orthorhombic Co₂C (space group Pnnm)
functional: HSEsol
average DOS within approximately ±0.4 eV of the Fermi level: 0.496 states/eV per atom

trigonal Ta₃Nb₂VC₆ (space group P3m1), Sc_Ta (site 2 of 3), 1 in 12
functional: DFT-PBEsol
average DOS within approximately ±0.4 eV of the Fermi level: 0.366 states/eV per atom

HfZr5Al3N3 (space group Cm), on the lattice of HfZr5Ga3N3
functional: GAM
average DOS within approximately ±0.4 eV of the Fermi level: 0.383 states/eV per atom

rhombohedral AgGaTe₂ (space group R3m)
functional: r2SCAN+SOC
remark: doubtful: the average over energy may be far from the value at the Fermi level itself, and can even change the other way
average DOS within approximately ±0.4 eV of the Fermi level: 0.229 states/eV per atom

hexagonal NbMo₃Se₈ (space group P6̄m2), S_Se (site 2 of 4), 1 in 24
functional: r2SCAN+D3(BJ)
average DOS within approximately ±0.4 eV of the Fermi level: 0.217 states/eV per atom

SmAu2Si2 (space group I4/mmm)
functional: DFT-PBEsol
average DOS within approximately ±0.4 eV of the Fermi level: 1.710 states/eV per atom
spin polarization around the Fermi energy: 83.50 %
maximum atom-resolved spin moment: 5.567 Bohr magnetons

orthorhombic Nb₃CuAu₂Zn₆ (space group Cmmm), -3.6% uniaxial strain along [010]
functional: r2SCAN+SOC
average DOS within approximately ±0.4 eV of the Fermi level: 0.386 states/eV per atom
uniaxial stress (+ tensile, − compressive): -2.968 GPa

Ti2Co4CuRh (space group P4/mmm), at 2.5 GPa
functional: DFT (r2SCAN)
remark: doubtful
average DOS within approximately ±0.4 eV of the Fermi level: 0.493 states/eV per atom
spin polarization around the Fermi energy: -74.76 %
maximum atom-resolved spin moment: 1.780 Bohr magnetons